First-principles data

rhombohedral Mn2BiScO6 (R3)
functional: DFT (PBEsol)
volume of the conventional unit cell (hexagonal axes): 340.5 Å³
number of atoms in the cell: 30
volume per atom: 11.35 Å³

ScGa (Pm-3m)
functional: DFT (r2SCAN)
cell volume V: 37.24 Å³
number of formula units Z: 1

trigonal Ga2O (P-3m1)
functional: DFT (r2SCAN)
unit-cell volume: 47.25 Å³
number of atoms in the cell: 3

Sn3Ge3Si2 (P3m1)
functional: GFN1-xTB (tight binding)
volume of the unit cell (8 atoms): 214.9 Å³

trigonal PdNi2Co3Fe3 (P31m)
functional: EAM (force field)
unit cell volume: 105.3 Å³
number of atoms in the cell: 9
volume per atom: 11.70 Å³

rhombohedral ordered In0.8Ga0.2As0.6Sb0.4 (R3m)
functional: PET-OMat-S (machine-learned potential)
unit cell volume (hexagonal axes): 937.7 Å³
number of atoms in the cell: 30

cubic BiPtAs (P2_13)
functional: DFT (r2SCAN)
unit cell volume: 261.3 Å³
number of atoms in the cell: 12

artroeite (PbAlO2H2F3)
functional: r2SCAN+rVV10
unit cell volume (Z = 2): 193.7 Å³
volume per atom: 10.76 Å³

CaIr2Pb7 (I4/mmm)
functional: r2SCAN+rVV10+SOC
cell volume V: 513.7 Å³
number of formula units Z: 2

Y3Mg3PtCuAl (P-6)
functional: DFT (r2SCAN)
volume of the unit cell (9 atoms): 200.0 Å³

Rb2AuCuTe2 (C2/m)
functional: DFT (r2SCAN)
cell volume: 471.5 Å³
number of formula units Z: 2

hexagonal Pb3Sc5 (P6_3/mcm)
functional: revTPSS
cell volume V (Z = 2): 381.9 Å³
volume per atom: 23.87 Å³